We ran PBEsol on Sr2InSn (Fm-3m) and found that its energy of formation is -0.55 eV/atom.

When Hf2Pd9Bi (P4/mmm) is calculated with r²SCAN, the energy of formation is -0.66 eV/atom.

We ran r²SCAN on Au4ZrO4 (I-4m2) and found that its energy of formation is -1.05 eV/atom.

We ran r²SCAN on Ga4GeS4 (Pa-3) and found that its energy of formation is -0.68 eV/atom.

When Y4GaScN6 (C2/m) is calculated with MS2 (remark: doubtful: it includes the strain energy of another functional's geometry), the energy of formation is -1.49 eV/atom.

We ran HSE06 on KBaSb (F-43m) and found that its energy of formation is -0.91 eV/atom.

We ran SevenNet-0 (machine-learned potential) on K2TlCl3 (Immm) and found that its energy of formation is -1.73 eV/atom.

We ran r2SCAN+rVV10 on Sr2MgAs2 (Ibam) and found that its energy of formation is -1.25 eV/atom.

When ZnHfO3 (Pc) is calculated with r²SCAN, the energy of formation is -2.90 eV/atom.

When Ba8Mg2In (Immm) is calculated with r²SCAN, the energy of formation is -0.07 eV/atom.

We ran HSE06 on TaWAs2 (Imm2) and found that its energy of formation is -0.32 eV/atom.

When NaTiHfTe4 (Cm) is calculated with HSE06 (remark: doubtful: it includes the strain energy of another functional's geometry), the energy of formation is -0.94 eV/atom.